Calculated properties

formula; space group; method; result
KScS₂O₈; C2/m; r2SCAN; "cell volume V 355.2 Å³; number of formula units Z 2"
Mn₄Cr₁₁Ge₅; R-3m; PBE; unit cell volume (hexagonal axes, 60 atoms) 748.8 Å³
Ti3Co2Cu; P4/mmm; LDA; cell volume (Z = 1) 75.97 Å³
Pd₃Zr₃Ti₂HfMg₃; Cmm2; HSE06; "volume of the conventional unit cell (24 atoms) 457.0 Å³; volume per atom 19.04 Å³"
GeMoCSn; R3m; rev-vdW-DF2; "volume of the unit cell (hexagonal axes) 217.1 Å³; number of atoms in the cell 12"
Co2PdPtNi8; C2/m; MACE-MPA-0 (machine-learned potential); "conventional cell volume (Z = 2) 283.5 Å³; volume per atom 11.81 Å³"
IrCr; P4/mmm; PBEsol; "unit-cell volume 25.46 Å³; number of atoms in the cell 2; volume per atom 12.73 Å³"
V₈NH₂; C2/m; r2SCAN; "unit-cell volume 233.0 Å³; number of formula units Z 2"
Ti₂CaSrO₆; I-42m; MACE-MPA-0 (machine-learned potential); "volume of the unit cell (20 atoms) 237.6 Å³; volume per atom 11.88 Å³"
ZnBa₂Se₂F₂; P-4m2; r2SCAN; "cell volume V 164.0 Å³; number of formula units Z 1"
Ga₃CdCa; I-4m2; PET-MAD-S 1.6 (machine-learned potential); "unit cell volume 208.9 Å³; number of atoms in the cell 10"
ZnMg₃CdO₅; Cm; SevenNet-0 (machine-learned potential); "unit-cell volume 262.8 Å³; number of formula units Z 2"